Simulation summary

Task: estimate the SevenNet-l3i5 (machine-learned potential) result for Au2RbCs3P2 (Pm, monoclinic).
Answer: unit-cell volume 288.8 Å³ and number of formula units Z 1

Task: estimate the r2SCAN+U+rVV10 result for MnO(OH) (manganese(III) oxide hydroxide) (Pmn2_1, orthorhombic).
Answer: volume of the conventional unit cell (8 atoms) 67.12 Å³

Q: What does r²SCAN give for RhRu (Pmma, orthorhombic)?
A: The cell volume V is 54.40 Å³ and the number of formula units Z is 2.

Task: estimate the LDA result for cubic lutetium dihydride.
Answer: cell volume V 119.3 Å³, number of atoms in the cell 12 and volume per atom 9.938 Å³

Q: What does r2SCANh give for ScSbS3 (R3c, rhombohedral)?
A: The unit cell volume (hexagonal axes) is 742.5 Å³ and the number of atoms in the cell is 30.

Task: estimate the HSE06 result for GaPd2In (Cmcm, orthorhombic).
Answer: cell volume 258.1 Å³ and number of atoms in the cell 16

Q: What does SevenNet-l3i5+D3(BJ) (machine-learned potential) give for Mg2Ge2P3As (C2)?
A: The unit cell volume is 358.9 Å³ and the number of atoms in the cell is 16.

Q: What does rigid-ion Morse (force field) give for SnZr2GeO8 (P2/m, monoclinic)?
A: The cell volume V is 140.6 Å³ and the number of formula units Z is 1.

Q: What does r²SCAN give for GaNbO2 (R3m)?
A: The unit cell volume (hexagonal axes) is 160.9 Å³, the number of atoms in the cell is 12 and the volume per atom is 13.41 Å³.

Task: estimate the PBEsol result for D0a Ni3Nb.
Answer: unit-cell volume 95.02 Å³ and number of formula units Z 2

Task: estimate the PBE result for SnCuMg6 (Amm2, orthorhombic).
Answer: unit-cell volume 340.8 Å³, number of atoms in the cell 16 and volume per atom 21.30 Å³

Task: estimate the r²SCAN result for AlCuSSe (R3m, rhombohedral).
Answer: volume of the unit cell (hexagonal axes) 242.0 Å³, number of formula units Z 3 and volume per atom 20.17 Å³

Task: estimate the r2SCAN+U result for CrGeSbO6 (P4_2nm, tetragonal).
Answer: unit cell volume (Z = 2) 185.0 Å³ and volume per atom 10.28 Å³

Q: What does r2SCAN+U+rVV10 give for SnMnAg2Br6 (R-3, rhombohedral)?
A: The unit cell volume (hexagonal axes, Z = 3) is 844.2 Å³ and the volume per atom is 28.14 Å³.

Q: What does r²SCAN give for Mo2Fe2LaSr3O12 (P-4, tetragonal)?
A: The conventional cell volume is 246.2 Å³, the number of formula units Z is 1 and the volume per atom is 12.31 Å³.

Q: What does HISS give for Pt5ScSb (P4/mmm, tetragonal)?
A: The volume of the unit cell (7 atoms) is 119.0 Å³.